With r2SCAN meta-GGA, we obtain for triclinic Ac₂Ge₂O₇ in P1̄ a net magnetic moment μ of 0.0 μ_B/atom.